First-principles data

According to DFT-r2SCAN, Ca5Pt (space group Pnma) has a platinum 5d occupation number per atom of 9.5 and a mean energy of the filled platinum 5d states measured from the Fermi level of -3.18 eV.
At the DFT-r2SCAN level, Ir<sub>4</sub>SrGe<sub>6</sub> (space group I-42m) shows an iridium 5d occupation number per atom of 8.1, a mean energy of the filled iridium 5d states measured from the Fermi level of -3.66 eV, a germanium 4s occupation number per atom of 1.5, a mean energy of the filled germanium 4s states measured from the Fermi level of -9.27 eV, a germanium 4p occupation number per atom of 2.7 and a mean energy of the filled germanium 4p states measured from the Fermi level of -4.02 eV.
According to r2SCAN+rVV10, Ba3GaAs (space group C2/m) has a barium 5p occupation number per atom of 6.0, a mean energy of the filled barium 5p states measured from the Fermi level of -14.21 eV, a gallium 4s occupation number per atom of 1.4, a mean energy of the filled gallium 4s states measured from the Fermi level of -5.56 eV, a gallium 4p occupation number per atom of 2.9 and an arsenic 4s occupation number per atom of 1.8.
At the r2SCAN+rVV10 level, PdCa<sub>3</sub>Sr (space group Pmn2<sub>1</sub>) shows a palladium 4d occupation number per atom of 9.7 and a mean energy of the filled palladium 4d states measured from the Fermi level of -3.28 eV.